Compound & Symmetry & System & Functional & Remark & Solution enthalpy referenced to the pure solute element [eV] \\
\hline
fct CoPt & - & dilute Mn dopant & r2SCAN meta-GGA & it replaces Co; with a chemical potential of -0.1 eV for the replaced atom & -1.16 \\
cubic AlTi$_{3}$N$_{4}$ (aluminum titanium nitride) & Pm$\bar{3}$m & dilute Mg dopant & r2SCAN meta-GGA & it replaces Al; with a chemical potential of -2.23 eV for the replaced atom & -3.69 \\
tetragonal BaMg$_{2}$Ge$_{2}$ (barium magnesium germanide) & I4/mmm & dilute Ga dopant & r2SCAN meta-GGA & it replaces Ge; with a chemical potential of -0.59 eV for the replaced atom & -0.25 \\
rhombohedral Ca-Rh-Cu compound Ca$_{2}$RhCu$_{3}$ & R$\bar{3}$m & dilute Mg dopant & r2SCAN meta-GGA & it replaces Ca; with a chemical potential of -0.38 eV for the replaced atom & -0.32 \\